monoclinic Ir₂SnTe₂S (Pc), (010) face
functional: r²SCAN
non-dissociative CH₄ adsorption energy with the r2SCAN functional: -0.10 eV

tetragonal PtLa₂SrO₅ (P4/mbm), V_O center, Wyckoff 2b, (x, y, z) = (0, 0, 0.5)
functional: DD-RSH-CAM
remark: further charges may be stable; The perfect crystal gains by a distortion that a defect or a carrier set off in another calculation, so it is probably unstable at 0 K, and these numbers are for the undistorted form
transition level (0/2+) above Ev: 2.23 eV
transition level (0/2+) below Ec: 2.57 eV

Fr6Cl5 (C2/m)
functional: r2SCAN+rVV10
NN Fr–Cl separation: 3.52 angstrom

tetragonal PtIrRh₄Ni₂ (P4/mmm)
functional: r²SCAN
electric field gradient (EFG) Vzz at rhodium nuclei: -0.46 ×10²¹ V/m²

orthorhombic RuZrP₂ (Pmn2₁)
functional: r2SCAN+rVV10
magnetic moment: 0.00 μB/atom

rhombohedral Ga₃Co₄Zr (R3̄m)
functional: r²SCAN
number of 4d electrons per zirconium atom in filled states: 3.3
barycentre of the filled part of the Zr 4d band referenced to the Fermi energy: -3.05 eV
number of 3d electrons per cobalt atom in filled states: 7.9
barycentre of the filled part of the Co 3d band referenced to the Fermi energy: -2.08 eV
number of 4s electrons per gallium atom in filled states: 1.1
barycentre of the filled part of the Ga 4s band referenced to the Fermi energy: -7.57 eV

monoclinic TlKTe₅ (Cm)
functional: r2SCAN+rVV10
imaginary part of the interband dielectric function at 0.5 eV: 1.2
imaginary part of the interband dielectric function at 0.75 eV: 16
imaginary part of the interband dielectric function at 1 eV: 17
imaginary part of the interband dielectric function at 1.25 eV: 12
imaginary part of the interband dielectric function at 1.5 eV: 13
imaginary part of the interband dielectric function at 2 eV: 22

tetragonal Pd₄SrSi₂ (P4₂/mnm), (001) face, 9.4 Å thick film
functional: r²SCAN
γ_surf: 1.41 J m-2

magnesioferrite (magnesium ferrite)
functional: r2SCAN+U shifted to the HSE06 gap
E_onset (direct absorption, α = 10/μm): 3.90 eV
direct contribution to the absorption coefficient at 589 nm: 0.00 per μm
ideal solar cell efficiency η (thickness L = 0.5 μm, direct absorption): 2.9 %

YP5 (P21/m), S on P's site, site 4f at 0.29 0.53 0.4
functional: HSE
remark: further charges may be stable
donor level (0/+) above Ev: 0.67 eV
donor level (0/+) below Ec: 0.04 eV

Ba2In2O5 (C2/m), at 300 K
functional: r²SCAN
κL: 3.0 W/(m·K)
lattice thermal conductivity κ_pure of isotopically pure material: 3.0 W/(m·K)
lattice contribution to the thermal conductivity with 100 nm grains: 2.3 W/(m·K)
phonon thermal diffusivity: 1.4 mm²/s
CV per unit volume: 2.07 MJ/(m³ K)
anharmonic linewidth/frequency (heat-capacity-weighted, %): 4.0

Sc6WO12 (R-3), electrons
functional: r2SCAN + SOC
remark: The electrons are so heavy that they may hop rather than move in bands, which the calculation assumes
peak thermoelectric power factor per relaxation time at 300 K: 4.5 ×10¹⁰ W/(m K² s)
peak thermoelectric power factor per relaxation time at 600 K: 3.2 ×10¹⁰ W/(m K² s)
peak thermoelectric power factor per relaxation time at 900 K: 2.9 ×10¹⁰ W/(m K² s)

Cu2PbS2Se (Cm)
functional: TM
density of states N(E) averaged over approximately EF ± 0.4 eV: 0.601 states/eV per atom

monoclinic TiGaCsO₄ (Cm)
functional: r²SCAN
E(VB) − E(VB−1): 0.07 eV

orthorhombic In₂PdY (Cmcm)
functional: r²SCAN
density: 8.02 g/cm³
energy relative to competing phases: 8 meV/atom
atomization energy per atom: 4.02 eV per atom
total DOS at the Fermi energy: 0.39 per eV per atom

C13H15Cl2NO3Ru (P-1), 99Ru Mössbauer spectrum
functional: r2SCAN+rVV10
δ(Ru) relative to metallic Ru: -0.65 mm/s
ruthenium nuclear quadrupole coupling e²Qq: 0.66 mm/s
electric field gradient (EFG) Vzz at ruthenium nuclei: 8.51 ×10²¹ V/m²
η of the EFG at Ru: 0.41